At the r2SCAN+rVV10 level, tetragonal Ca$_8$Bi$_5$Sb (space group I$\bar{4}$) shows a states at the Fermi level per eV per atom of its element (Ca 3d) of 0.31, a states at the Fermi level per eV per atom of its element (Bi 6s) of 0.005, a states at the Fermi level per eV per atom of its element (Bi 6p) of 1.21, a states at the Fermi level per eV per atom of its element (Sb 5s) of 0.006 and a states at the Fermi level per eV per atom of its element (Sb 5p) of 0.73. At the DFT (r2SCAN) level, CuScOS (space group R-3m) shows a bulk modulus of 133 GPa. According to M08-HX, monoclinic Ga$_5$PSb$_4$ (space group Cm) has a calculated band gap of 3.00 eV. According to DFT (r2SCAN), A15 Nb$_3$Te has an energy of formation of -0.21 eV/atom. According to PET-OMat-S (machine-learned potential), hexagonal silicon dioxide (SiO$_2$) (space group P6$_3$22) (-1.6% uniaxial deformation along [0001]) has an energy relative to the unstrained cell of 2.695 meV/atom and a uniaxial stress, positive in tension of -3.346 GPa. According to r2SCAN+rVV10, TlHg6Se4Br5 (space group I4/m) has an energy above hull of 1 meV/atom, a cohesive energy of 2.07 eV/atom, a density of 7.65 g/cm³ and a formation energy with spin-orbit coupling of -0.493 eV/atom. At the hybrid DFT (HSE06) level, monoclinic PdPt$_2$F$_9$ (space group C2) shows an electronic permittivity of 5.95, a refractive index of 2.44, a birefringence of 0.290, a reflectance below the gap of 0.175 and an electronic polarisability of 24.5 Å³ per formula unit. At the DFT (PBEsol) level, Ti2N2O (space group I4/mmm) shows a lowest optical phonon at the zone centre (negative if imaginary) of 200.0 cm⁻¹. At the PET-MAD-S 1.6 (machine-learned potential) level, hexagonal Nb$_6$RuAlC$_4$ (space group P$\bar{6}$m2) shows a lowest optical phonon at the zone centre (negative if imaginary) of 47.21 cm⁻¹. At the DFT (r2SCAN) level, orthorhombic Y$_2$SiO$_4$S (space group Pbcm) shows an elastic constant (C44) of 61.0 GPa, an elastic constant (C55) of 54.6 GPa and an elastic constant (C66) of 74.8 GPa. According to hybrid DFT (HSE06), interstitial Sb in monoclinic BiSbTe$_3$ (space group P2/m) has a transition level above valence band (+3/+1) of 0.52 eV and a transition level below conduction band (+3/+1) of 0.12 eV. At the DFT (r2SCAN) level, tetragonal Ti$_2$VAuN (space group P4/mmm) shows a resistivity times mean free path along worst axis of 22.2 ×10⁻¹⁶ Ω m². According to r2SCAN+rVV10, Cs3SbS4 (space group Pnma) has a mean electron mass of 0.87 m_e. According to a model fitted to full electron-phonon transport (PBEsol, on bands fitted to HSE06's, with spin-orbit coupling), ZnBe3Se4 (space group P-43m) has a best power factor with holes, as a mean over directions, by a model fitted to full matrix elements of 14 μW/(cm K²). At the DFT (r2SCAN) level, tetragonal HfZr$_2$Au (space group P4/mmm) shows an interband ε2 (0.5 eV) of 67, an interband ε2 (0.75 eV) of 50, an interband ε2 (1 eV) of 34, an interband ε2 (1.25 eV) of 39, an interband ε2 (1.5 eV) of 38 and an interband ε2 (2 eV) of 30. At the DFT (PBEsol) level, orthorhombic Sc$_2$Cd (space group Cmcm) (remark: without LO-TO splitting) shows a top optical phonon of 243 cm-1. According to DFT (r2SCAN), YAgAl2 (space group Cmcm) has a nearest neighbours (Al–Al) of 2.66 Å, a nearest neighbours (Ag–Al) of 2.70 Å and a nearest neighbours (Y–Ag) of 3.01 Å. At the optB86b-vdW+U level, VSnO4 (space group I41md) shows a largest spin moment on one atom of 1.048 μB. According to r2SCAN+rVV10, tetragonal Tl$_5$Te$_2$At (space group I4/mcm) has a mean Bader charge (Tl) of 0.40 e, a mean Bader charge (Te) of -0.75 e and a mean Bader charge (At) of -0.50 e. At the DFT (r2SCAN) level, orthorhombic Hg$_4$SSe$_2$Te (space group Amm2) shows an energy of formation of -0.21 eV/atom. According to DFT (r2SCAN), monoclinic Fe$_4$RhIr (space group C2/m) has a bulk modulus of 211 GPa. At the DFT (r2SCAN) level, K3LiZn2H8 (space group P-3m1) shows a shear modulus of 15.2 GPa, a Young's modulus of 37.2 GPa, a Poisson ratio of 0.22, a density of 2.18 g/cm³, a hydrostatic bulk modulus of 22.3 GPa and a universal anisotropy index of 0.33. According to HSE06 with spin–orbit coupling, cubic antiperovskite Sr$_3$SnO has a undoped conductivity over relaxation time (300 K) of 0.91 ×10¹⁸ per Ω m s, a undoped conductivity over relaxation time (600 K) of 2.2 ×10¹⁸ per Ω m s and a undoped conductivity over relaxation time (900 K) of 4.0 ×10¹⁸ per Ω m s. According to r2SCAN+rVV10, K3La3HfTe8 (space group R-3m) has a nearest neighbours (Hf–Te) of 2.94 Å, a nearest neighbours (La–Te) of 3.21 Å and a nearest neighbours (K–Te) of 3.48 Å. At the r2SCAN+rVV10 level, substitutional Ir on the Co site in orthorhombic AgCoF$_4$ (space group Cmmm) (1 out of 4) (remark: not the ground state; doubtful) shows a calculated widest gap near the Fermi level of 0.397 eV. According to DFT (PBEsol), rhombohedral RbNa$_4$AuP$_2$ (space group R$\bar{3}$m) has a volume of 25.3 Å³/atom. According to r2SCAN+rVV10 shifted to the HSE06 gap, C6H10S (space group C2/c) has a refractive index at long wavelengths of 1.72, an electronic permittivity of 2.95, a refractive index at 589 nm of 1.75, a birefringence at long wavelengths of 0.250, a birefringence at 589 nm of 0.283 and a Abbe number of 30. According to DFT (r2SCAN), monoclinic Cu$_2$HgSnTeS$_3$ (space group Cm) has a field gradient Vzz (Cu) of 2.20 ×10²¹ V/m², a field gradient's asymmetry (Cu) of 0.47, a quadrupole coupling size (Cu) of 11.7 MHz, a highest NQR line (Cu) of 6.07 MHz, a field gradient Vzz (Sn) of -3.35 ×10²¹ V/m² and a field gradient's asymmetry (Sn) of 0.45. According to DFT (r2SCAN), rhombohedral BaLa$_2$Ir (space group R3m) has a volume of 40.8 Å³/atom. At the PET-OMAD-S (machine-learned potential) level, substitutional Cd on the Ga site (4-fold site) in tetragonal Sr$_2$ZnGa$_3$Al$_4$ (space group P$\bar{4}$m2) (1 out of 12) shows a substitution energy of 0.33 eV. According to r2SCAN+rVV10, Cs2AgBiBr6 (space group Fm-3m) has a distance to the next valence band of 0.60 eV. According to DFT (r2SCAN), triclinic CuZr$_{15}$O$_{32}$ (space group P1) has a density of 5.99 g/cm³, an energy above competing phases of 67 meV/atom and a cohesive energy of 7.23 eV/atom.